crystal  space group  method  remark  result
YHfGe2N5  P-6m2  DFT (r2SCAN)  -  unit cell volume 121.1 Å³; number of atoms in the cell 9
BGaAl3As5  Imm2  DFT-PBEsol  -  unit cell volume 416.8 Å³; number of atoms in the cell 20
CuBiTe2  P3m1  PET-OMat-S (machine-learned potential)  -  unit cell volume 133.8 Å³; number of formula units Z 1
RbAgCdSe2  Cmme  r²SCAN+rVV10  -  unit cell volume 571.0 Å³; number of formula units Z 4; volume per atom 28.55 Å³
MgPbSe2  P3m1  vdW-DF2  -  unit cell volume 141.8 Å³; number of formula units Z 1
VSiO2  R-3m  PET-OMat-S (machine-learned potential)  doubtful: it relaxed to a cell whose proportions differ from the given one's by over 8%  unit cell volume (hexagonal axes) 136.6 Å³; number of atoms in the cell 12; volume per atom 11.38 Å³
tin ditelluride  P-3m1  DFT (r2SCAN)  -  unit cell volume (12 atoms) 400.8 Å³; volume per atom 33.40 Å³
zinc-blende ZnS  F-43m  SevenNet-l3i5 (machine-learned potential)  -  unit cell volume (8 atoms) 161.9 Å³
TaMo2W3Al2  C2  DFT-PBEsol  -  unit cell volume (16 atoms) 246.4 Å³; volume per atom 15.40 Å³
DyRh2PtB  P4/mmm  hybrid DFT (HSE06)  -  unit cell volume (5 atoms) 73.96 Å³
NaCaF4  C2/m  DFT (r2SCAN)  -  unit cell volume 156.1 Å³; number of formula units Z 2
Lu5Ge3  P6_3/mcm  rVV10  -  unit cell volume (Z = 2) 373.0 Å³